{"formula": "KLiHgS2", "sg": "I-4m2", "xc": "HSE06", "theoretical energy band gap [eV]": 2.0}